{"compound": "NiPd2Sn4", "space_group": "R-3m", "method": "DFT (r2SCAN)", "cell volume (hexagonal axes, Z = 3) [Å³]": 424.8}
{"compound": "AgLa2N", "space_group": "Cmcm", "method": "DFT (r2SCAN)", "volume of the unit cell (16 atoms) [Å³]": 364.8, "volume per atom [Å³]": 22.80}
{"compound": "Ho3Ni6Si2", "space_group": "Im-3m", "method": "DFT (r2SCAN)", "unit-cell volume (Z = 4) [Å³]": 652.5}
{"compound": "Ge2Li2Y", "space_group": "I4/mmm", "method": "DFT (r2SCAN)", "unit cell volume (Z = 2) [Å³]": 186.5}
{"compound": "InNbO4", "space_group": "P2/c", "method": "DFT (PBEsol)", "unit cell volume (Z = 2) [Å³]": 144.7, "volume per atom [Å³]": 12.06}
{"compound": "HfSnZr2", "space_group": "P4/mmm", "method": "DFT (r2SCAN)", "unit cell volume [Å³]": 88.16, "number of atoms in the cell": 4, "volume per atom [Å³]": 22.04}
{"compound": "GaS", "space_group": "R-3m", "method": "HSE06+D3", "unit cell volume (hexagonal axes, 12 atoms) [Å³]": 264.8}
{"compound": "Co4Ga3Zn", "space_group": "R-3m", "method": "DFT (PBEsol)", "unit cell volume (hexagonal axes) [Å³]": 273.2, "number of atoms in the cell": 24}
{"compound": "MoO6Sr3", "space_group": "R-3", "method": "hybrid DFT (HSE06)", "cell volume V (hexagonal axes, Z = 6) [Å³]": 949.8}
{"compound": "Mo3S6Se2W", "space_group": "Cm", "method": "PBE+D3(BJ)", "cell volume [Å³]": 430.3, "number of formula units Z": 2}
{"compound": "Al2NbRu3", "space_group": "Cmmm", "method": "HSEsol", "conventional cell volume [Å³]": 164.6, "number of formula units Z": 2}
{"compound": "As2S3", "space_group": "P-1", "method": "PET-MAD-S 1.6+D3(BJ) (machine-learned potential)", "unit cell volume [Å³]": 493.4, "number of atoms in the cell": 20}